First-principles data

Q: What does GGA-PBEsol give for LuNa3I6 [#146]?
A: The lowest optical phonon at the zone centre (negative if imaginary) is 33.83 cm⁻¹, the mean electronic relative permittivity is 3.803, the long-wavelength refractive index (mean over directions) is 1.950 and the birefringence (extraordinary less ordinary index) is 0.019.

Q: What does r²SCAN give for YScIn2N4 [C2/m]?
A: The lowest optical phonon at the zone centre (negative if imaginary) is 121.1 cm⁻¹, the mean lattice thermal conductivity at 300 K is 8.226 W/(m K) and the mean lattice thermal conductivity at 300 K with a single isotope of each element is 8.230 W/(m K).

Q: What does GGA-PBEsol give for Al3GaN3P [#8]?
A: The lowest optical phonon at the zone centre (negative if imaginary) is 133.3 cm⁻¹.

Q: What does rVV10 give for GaInTe3 [#11]?
A: The lowest optical phonon at the zone centre (negative if imaginary) is 23.47 cm⁻¹.

Q: What does SevenNet-l3i5 (machine-learned potential) give for Mo4RuNb [#35]?
A: The lowest optical phonon at the zone centre (negative if imaginary) is 30.05 cm⁻¹.

Q: What does PET-OMAD-S+D3(BJ) (machine-learned potential) give for Li2MgHfSe4 [P2/m]?
A: The lowest optical phonon at the zone centre (negative if imaginary) is 58.36 cm⁻¹.

Q: What does SevenNet-0 (machine-learned potential) give for BSi2As [I-42d]?
A: The lowest optical phonon at the zone centre (negative if imaginary) is 78.94 cm⁻¹.

Q: What does rVV10 give for BiSeCl (bismuth selenochloride) [#186] (using the BiSeBr cell parameters)?
A: The lowest optical phonon at the zone centre (negative if imaginary) is 14.68 cm⁻¹.

Task: estimate the r²SCAN result for Ag3AsO4 (silver orthoarsenate) [#218].
Answer: lowest optical phonon at the zone centre (negative if imaginary) -27.87 cm⁻¹

Q: What does GGA-PBEsol give for SnRu3Hf2 [#164]?
A: The lowest optical phonon at the zone centre (negative if imaginary) is 139.2 cm⁻¹.

Q: What does MACE-MPA-0 (machine-learned potential) give for ordered AlP0.5Sb0.5 [#160] (+2.25% axial strain along [0001] at fixed cross-section)?
A: The lowest optical phonon at the zone centre (negative if imaginary) is 48.52 cm⁻¹.

Task: estimate the SOGGA result for Sn4SSeTe2 [R3m].
Answer: lowest optical phonon at the zone centre (negative if imaginary) 39.23 cm⁻¹

Task: estimate the r²SCAN result for YNi4Ge [Cmmm].
Answer: lowest optical phonon at the zone centre (negative if imaginary) 108.3 cm⁻¹

Task: estimate the HSE result for Ag2O3 (disilver trioxide) [#43] ((100) in-plane biaxial strain of -2%).
Answer: lowest optical phonon at the zone centre (negative if imaginary) 116.8 cm⁻¹

Task: estimate the r2SCAN+D3(BJ)-ATM result for ordered Cs0.5Rb0.5LiS [#99].
Answer: lowest optical phonon at the zone centre (negative if imaginary) 68.49 cm⁻¹, mean electronic relative permittivity 3.722, long-wavelength refractive index (mean over directions) 1.929 and birefringence (extraordinary less ordinary index) -0.035

Q: What does PET-OMat-S (machine-learned potential) give for Co4Pd3Ni [#21]?
A: The lowest optical phonon at the zone centre (negative if imaginary) is 68.75 cm⁻¹.